Crystal  Space group  Method  Remark  Result
ZnCdAt4  P222_1, #17  PET-MAD-S 1.6 (machine-learned potential)  doubtful: it relaxed to a cell whose proportions differ from the given one's by over 8%  unit cell volume (12 atoms) 503.2 Å³; volume per atom 41.93 Å³
RbScF2Cl2  P4/mmm, #123  r2SCAN+D3(BJ)  -  unit cell volume 137.7 Å³; number of atoms in the cell 6
KLiZnO2  C2/m  SevenNet-l3i5 (machine-learned potential)  -  unit cell volume (20 atoms) 268.4 Å³
Lu2(SO4)3  R-3c, #167  r2SCAN  -  unit cell volume (hexagonal axes) 1670 Å³; number of atoms in the cell 102
Y5Ru4Ni  P4/mmm, #123  SevenNet-l3i5 (machine-learned potential)  -  unit cell volume 199.0 Å³; number of formula units Z 1
Ti2Sn  P6_3/mmc, #194  MS1  -  unit cell volume 108.7 Å³; number of formula units Z 2
antifluorite K2Te  -  SCAN  -  unit cell volume 535.7 Å³; number of atoms in the cell 12; volume per atom 44.64 Å³
BaNb2O6  Amm2, #38  r2SCAN  -  unit cell volume 258.7 Å³; number of atoms in the cell 18
PtPd3  P-6m2, #187  MACE-MPA-0 (machine-learned potential)  -  unit cell volume 62.46 Å³; number of formula units Z 1
Ba2Fe2OS2F2  I4/mmm  PET-OMat-S (machine-learned potential)  -  unit cell volume 342.1 Å³; number of formula units Z 2
CaAl2C2  P-3m1  r2SCAN+D4  -  unit cell volume 64.32 Å³; number of formula units Z 1; volume per atom 12.86 Å³
Cs3Al2F9  R3m, #160  LDA  -  unit cell volume (hexagonal axes) 693.8 Å³; number of atoms in the cell 42
WMo7  Fm-3m, #225  HSE12s  -  unit cell volume 499.1 Å³; number of atoms in the cell 32
Ni3Au3Sn2  Pm, #6  PBEsol  -  unit cell volume (8 atoms) 123.2 Å³; volume per atom 15.41 Å³
VFeBi  P6_3/mmc, #194  OFR2  doubtful  unit cell volume 93.89 Å³; number of formula units Z 2
ZrNiRh2  P4/mmm, #123  r2SCAN  -  unit cell volume (4 atoms) 58.12 Å³; volume per atom 14.53 Å³
NbMoO5  P4/nmm, #129  PBEsol  -  unit cell volume 194.3 Å³; number of atoms in the cell 14
Al7P4Sb3  R3, #146  PBEsol  -  unit cell volume (hexagonal axes, Z = 3) 1000 Å³; volume per atom 23.81 Å³
orthorhombic LaTaO4  -  HSE06  -  unit cell volume 328.6 Å³; number of atoms in the cell 24
BaCu3NbO5  P222_1, #17  HSE06  -  unit cell volume (Z = 2) 296.6 Å³; volume per atom 14.83 Å³
SiBr2F2  Fmm2, #42  HSE06  -  unit cell volume (20 atoms) 714.2 Å³; volume per atom 35.71 Å³
BaB2HfO6  R-3, #148  r2SCANh  -  unit cell volume (hexagonal axes) 385.8 Å³; number of atoms in the cell 30
Zr36AuGe17N18  P-6m2, #187  r2SCAN  -  unit cell volume 1146 Å³; number of atoms in the cell 72
LiAlW2O8  P-4m2, #115  r2SCAN  -  unit cell volume (Z = 1) 151.2 Å³